First-principles data

With DFT-PBE, we obtain for willemite-II Si₃N₄ a volume of the conventional unit cell of 273.3 Å³ and a number of formula units Z of 4.
With vdW-DF3-opt2, we obtain for monoclinic WAl₄ in Cm a unit-cell volume of 480.6 Å³, a number of formula units Z of 6 and a volume per atom of 16.02 Å³.
Calculations on layered perovskite KLaTiO₄ with DFT-r2SCAN yield a unit cell volume of 198.7 Å³ and a number of atoms in the cell of 14.
Calculations on Ba4CdS5 in R-3m with r2SCAN+rVV10 yield a unit cell volume (hexagonal axes, Z = 3) of 888.9 Å³.
With PET-OMAD-S (machine-learned potential), we obtain for tetragonal ordered Ga₀.₈Al₀.₂P in I4̄ a volume of the conventional unit cell (20 atoms) of 403.6 Å³.
With DFT-HSE06, we obtain for orthorhombic In₁₀Ge₂O₁₉ in Cmc2₁ a unit cell volume of 1921 Å³ and a number of atoms in the cell of 124.
Calculations on tetragonal LaAgW₂O₈ in I4̄ with DFT-PBEsol yield a cell volume V of 328.4 Å³, a number of formula units Z of 2 and a volume per atom of 13.68 Å³.
Calculations on orthorhombic SrPbO₂ in Pma2 with DFT-PBEsol yield a unit-cell volume (8 atoms) of 139.0 Å³.